First-principles data

Crystal; Symmetry; System; Theory; Remark; Vacuum work function [eV]
monoclinic RhPt8Al2; C2/m, #12; (001) face, thickness t = 17.7 Å; WC; -; 4.83
trigonal Co2Rh3; P-3m1, #164; (0001) face; r²SCAN; -; 5.04
trigonal NiCoAsO6; P-31c, #163; (0001) face, top layer Ni, then 3 O; r²SCAN; -; 4.94
trigonal Ge2Te3; P-31m, #162; (10-10) face, top layer 2 Te, then Ge; r²SCAN+rVV10; -; 4.72
TaNb2Al; P4/mmm; (110) surface, 7.2 Å film; optPBE-vdW; -; 4.86
orthorhombic Y2RhB10; Pbam, #55; (100) face, top layer half a plane of B, then Y; r²SCAN; -; 4.02
CoSeS; P3m1; sheet, 2 layers; TM; doubtful; 5.37
PrPdSn; P-62m; (10-10) surface, ending in Pr over Pd; r²SCAN; -; 2.89
cubic ScRuPdGa; F-43m, #216; (111) face, top layer half a plane of Pd, then Ga; r²SCAN; -; 4.77
Sc3AuGa2; P4/mmm; (110) surface, 4.8 Å film; HSE06; -; 3.94
cubic Ba2NiOsO6; Fm-3m, #225; (100) face, top layer Ba2O2, then NiOsO4; r²SCAN; -; 2.64
Ti3Co2Cu; -; (110) film, about 8 Å thick; r²SCAN; doubtful; 4.07